formula  space group  functional  result
LiV2S4  C2/m, No. 12  r2SCAN  density ρ 3.27 g/cc; E_compound − E_competing phases -9 meV atom⁻¹; E_coh per atom 4.49 eV per atom; D(E_F) 0.38 per eV per atom
SbOF  Pca21  HSE06  theoretical smallest valence-to-conduction band separation at the same k-point 4.61 eV
Zr5Ti9S28  P2/m, No. 10  derived from perturbation theory for the dielectric response (r2SCAN)  largest principal Born effective charge of Zr 9.64 e; largest principal refractive index 3.86
Y9Ni2As5Se4  R-3m  r2SCAN  density ρ 5.95 g/cc; E_compound − E_competing phases 27 meV atom⁻¹; E_coh per atom 5.30 eV per atom; D(E_F) 0.39 per eV per atom
NbRu2IrO8  Imm2, No. 44  MACE-MPA-0 (machine-learned potential)  lowest zone-centre optic mode frequency (negative when imaginary) 83.16 cm-1
cubic Na3SbSe4  I-43m, No. 217  HSE06  theoretical electronic band gap 2.0 eV
Hg2Mo2O7  P-1, No. 2  r2SCAN  heat of formation -1.6 eV per atom
CsSbF6  Fm-3m, No. 225  PBE  density ρ 2.52 g/cc; E_compound − E_competing phases 6 meV atom⁻¹; E_coh per atom 3.86 eV per atom
Li8ICl7  Fm-3m, No. 225  r2SCAN  density ρ 2.497 g/cc; mean NN distance 2.572 Å; length of lattice vector a 10.46 Å; mean Cl–neighbor distance (6 nearest neighbors) 2.600 Å; mean I–neighbor distance (6 nearest neighbors) 2.732 Å
MoSe2  P63/mmc, No. 194  HSE06+D3  average volume per atom 19 Å^3/atom
Pd3Br2Cl4  C2/m, No. 12  r2SCAN+rVV10  heat of formation -0.6 eV per atom
KLaTc2O6  Fm-3m  r2SCAN  density ρ 6.33 g/cc; E_coh per atom 5.71 eV per atom